Calculated properties

BeNi2Co2Si3 (Pn-3m) | r²SCAN | unit cell volume: 162.7 Å³ | number of formula units Z: 2
PdPtTi (P4/nmm) | HSE06 | conventional cell volume: 92.07 Å³ | number of formula units Z: 2 | volume per atom: 15.35 Å³
silicon dioxide (P2_12_12_1) | PET-OMAD-S (machine-learned potential) | conventional cell volume (24 atoms): 357.5 Å³
ordered In0.25Al0.5Ga0.25As0.5Sb0.5 (Pm) | MS0 | volume of the conventional unit cell: 219.5 Å³ | number of atoms in the cell: 8
Zn3Mg2S5 (Imm2) | r²SCAN | volume of the unit cell: 415.4 Å³ | number of formula units Z: 2
Ag3O (P-31m) | CHGNet 0.3.0 (machine-learned potential) | cell volume (8 atoms): 127.1 Å³
germanium | WC | cell volume: 188.5 Å³ | number of atoms in the cell: 8 | volume per atom: 23.56 Å³
SbPO4 (Cmcm) | r²SCAN | unit cell volume (24 atoms): 328.3 Å³